NbLiO2 (space group R-3m, No. 166) | r²SCAN | volume of the conventional unit cell (hexagonal axes, Z = 6): 231.1 Å³
TcReMn2O6 (space group R3, No. 146) | r2SCAN+U | volume of the conventional unit cell (hexagonal axes): 333.0 Å³ | number of formula units Z: 3
SnPbS2 (space group R-3m, No. 166) | MACE-MPA-0 (machine-learned potential) | volume of the conventional unit cell (hexagonal axes, Z = 3): 314.1 Å³
TiScN (space group P-6m2, No. 187) | r²SCAN | volume of the conventional unit cell (6 atoms): 83.45 Å³
Pb2ZrTiO6 (space group P4mm) | PBEsol | volume of the conventional unit cell (10 atoms): 135.4 Å³ | volume per atom: 13.54 Å³
InGaFe6 (space group P4/mmm, No. 123) | rMS-RPBEl | volume of the conventional unit cell: 102.4 Å³ | number of formula units Z: 1
RbCs2Br3 (space group I4/mmm, No. 139) | SevenNet-l3i5 (machine-learned potential) | volume of the conventional unit cell: 581.5 Å³ | number of formula units Z: 2
Ni4SiTe2 (space group R-3m) | r²SCAN | volume of the conventional unit cell (hexagonal axes, Z = 3): 356.4 Å³
GaInBa10 (space group I4/mmm, No. 139) | PBEsol | volume of the conventional unit cell: 1198 Å³ | number of atoms in the cell: 24 | volume per atom: 49.92 Å³
InRh2Fe (space group P4/mmm, No. 123) | PET-OMat-S (machine-learned potential) | volume of the conventional unit cell (4 atoms): 60.91 Å³
Sc2CeRb3Se6 (space group C2/m, No. 12) | r2SCAN+rVV10 | volume of the conventional unit cell: 697.7 Å³ | number of formula units Z: 2
TaYO4 (space group P-4m2, No. 115) | PBE | volume of the conventional unit cell: 69.45 Å³ | number of formula units Z: 1 | volume per atom: 11.58 Å³
In3Sb2P (space group I-4m2, No. 119) | PBE+D3(BJ) | volume of the conventional unit cell (12 atoms): 380.8 Å³
Ba3Cr2S6 (space group R-3c) | r²SCAN | volume of the conventional unit cell (hexagonal axes, Z = 6): 1574 Å³ | volume per atom: 23.85 Å³
BaGe2Te3 (space group P-3m1) | rVV10+SOC | volume of the conventional unit cell: 200.0 Å³ | number of atoms in the cell: 6 | volume per atom: 33.33 Å³
AgW3 (space group P2/m, No. 10) | PBE | volume of the conventional unit cell (Z = 1): 65.80 Å³
YCu2 (space group Imma) | r²SCAN | volume of the conventional unit cell (Z = 4): 211.8 Å³
TaRu5 (space group P4/mmm) | HSE06 | volume of the conventional unit cell: 84.34 Å³ | number of formula units Z: 1
Pd6Ge2Sb (space group P-62m, No. 189) | PBEsol | volume of the conventional unit cell: 139.0 Å³ | number of formula units Z: 1 | volume per atom: 15.44 Å³
In2SiGeO7 (space group Cm) | PBE | volume of the conventional unit cell: 284.3 Å³ | number of atoms in the cell: 22 | volume per atom: 12.92 Å³
HfZr4O10 (space group R-3m, No. 166) | PBEsol | volume of the conventional unit cell (hexagonal axes, 45 atoms): 485.8 Å³
PtNbCa (space group F-43m, No. 216) | r²SCAN | volume of the conventional unit cell (Z = 4): 278.5 Å³
SnPd2AgMg2 (space group C2/m, No. 12) | PET-MAD-S 1.6 (machine-learned potential) | volume of the conventional unit cell: 204.3 Å³ | number of atoms in the cell: 12 | volume per atom: 17.02 Å³
GaYI4 (space group C2/m, No. 12) | r2SCAN+rVV10 | volume of the conventional unit cell (Z = 2): 478.6 Å³
Pt2Ca2Ge (space group Immm, No. 71) | PBE | volume of the conventional unit cell (10 atoms): 215.2 Å³
GaCu4Zr (space group F-43m, No. 216) | PET-OMat-S (machine-learned potential) | volume of the conventional unit cell: 339.4 Å³ | number of atoms in the cell: 24
Pb2MnO2Cl2 (space group I4/mmm) | rVV10 | volume of the conventional unit cell (14 atoms): 272.1 Å³ | volume per atom: 19.44 Å³
mitrofanovite Pt3Te4 (space group R-3m, No. 166) | r2SCAN+rVV10 | volume of the conventional unit cell (hexagonal axes): 497.3 Å³ | number of atoms in the cell: 21
NbBiLi2O6 (space group R-3, No. 148) | PW91 | volume of the conventional unit cell (hexagonal axes, 30 atoms): 346.9 Å³ | volume per atom: 11.56 Å³
PbBaLiCsO4 (space group Cmc21, No. 36) | r²SCAN | volume of the conventional unit cell: 605.1 Å³ | number of atoms in the cell: 32 | volume per atom: 18.91 Å³
InCl (space group Cmcm, No. 63) | r²SCAN | volume of the conventional unit cell: 235.4 Å³ | number of formula units Z: 4 | volume per atom: 29.42 Å³
KSbS2 (space group R-3m, No. 166) | PBE | volume of the conventional unit cell (hexagonal axes, 12 atoms): 319.8 Å³